With r2SCAN+rVV10, we obtain for the layered boron nitride-type BN(0001)–Cu(001) interface an interface distance d_int of 3.21 Å.
With r2SCAN+rVV10, we obtain for La(111) on TaN(001) (rock salt structure) an interface distance d_int of 2.28 Å.
With r2SCAN+rVV10, we obtain for the LaGaO3(100)–Fe(110) interface an interface distance d_int of 1.33 Å.
Calculations on the BaF2(110)–Mo(110) interface with r2SCAN+rVV10 yield an interface distance d_int of 2.33 Å.
Calculations on Pd(111) on Y2SiO5(−111) (X2 oxyorthosilicate structure) with r2SCAN+rVV10 yield an interface distance d_int of 2.05 Å.
Calculations on the HfGeO4(112)–Ir(111) interface with r2SCAN+rVV10 yield an interface distance d_int of 1.74 Å.
Calculations on Rh(111) on Hf-ended HfB2(0001) (aluminium diboride structure) with r2SCAN+rVV10 yield an interface distance d_int of 2.25 Å.
With r2SCAN+rVV10, we obtain for Li(110) on SiO2(101) (α-cristobalite structure) an interface distance d_int of 1.72 Å.
With r2SCAN+rVV10, we obtain for the single-layer SnO/TaN(100) interface (remark: the sheet didn't stay whole) a vertical distance between the monolayer and the surface of 2.732 Å, a work function Φ of the contact of 3.099 eV and an E_vac(with sheet) − E_vac(without sheet) of 0.801 eV.
Calculations on the corundum-type Al2O3(0001)–Bi(0001) interface with r2SCAN+rVV10 yield an interface distance d_int of 2.57 Å.
With r2SCAN+rVV10, we obtain for the Ti-terminated CaTiO3(010)–Pb(001) interface an interface distance d_int of 2.56 Å.
With r2SCAN+rVV10, we obtain for the SrHfO3(001)–TiAl(101) interface an interface distance d_int of 1.08 Å.
Calculations on the baddeleyite-type HfO2(111)–Ir(111) interface with r2SCAN+rVV10 yield an interface distance d_int of 1.76 Å.
With r2SCAN+rVV10, we obtain for the KBr(110)–Au(001) interface an interface distance d_int of 2.86 Å.
Calculations on the Nb2O5(100)–Pd(001) interface with r2SCAN+rVV10 yield an interface distance d_int of 1.75 Å.
Calculations on Pb(111) on ZrO2(110) (polar orthorhombic hafnia structure) with r2SCAN+rVV10 yield an interface distance d_int of 2.61 Å.